Computed values

Compound; Symmetry; Theory; Result
Hf4ZrTi2IrSi8; Pm; PET-OMat-S (machine-learned potential); "cell volume 259.9 Å³; number of formula units Z 1"
Pb₃S₂Te; C2/m; PET-OMAD-S (machine-learned potential); "volume of the unit cell 340.3 Å³; number of formula units Z 2"